| Formula | Symmetry | System | Theory | Smallest direct quasiparticle gap from G0W0 on top of r2SCAN [eV] | r2SCAN-based G0W0 direct–fundamental gap difference [eV] |
|---|---|---|---|---|---|
| Mg2CdAs2 | Fdd2 | start: r²SCAN | G0W0@r²SCAN | 1.47 | 0.00 |